Calculated properties

hybrid DFT (HSE06) run on Ag3CrCl7 in Cm finished: calculated single-spin-channel band gap = 3.82 eV
hybrid DFT (HSE06) run on Ba3MgSn2O9 in P-3m1 finished: calculated single-spin-channel band gap = 4.56 eV
hybrid DFT (HSE06) run on FeCrN2 in I-42d finished: calculated single-spin-channel band gap = 2.45 eV
hybrid DFT (HSE06) run on Ag3Ni2PtO6 in C2/m finished: calculated single-spin-channel band gap = 3.00 eV
hybrid DFT (HSE06) run on RbMnSe2 in I-4m2 finished: calculated single-spin-channel band gap = 3.42 eV
hybrid DFT (HSE06) run on TlCu6O8I in Fm-3m finished: calculated single-spin-channel band gap = 2.55 eV
hybrid DFT (HSE06) run on YbCo(OH)2Cl2 in Pm finished: calculated single-spin-channel band gap = 3.15 eV
hybrid DFT (HSE06) run on Fe2PaHfO8 in I-4m2 finished: calculated single-spin-channel band gap = 3.83 eV
hybrid DFT (HSE06) run on SrCa7Mn8O23 in Pm finished: calculated single-spin-channel band gap = 3.69 eV
hybrid DFT (HSE06) run on TlEu2Br6 in P-31m finished: calculated single-spin-channel band gap = 4.96 eV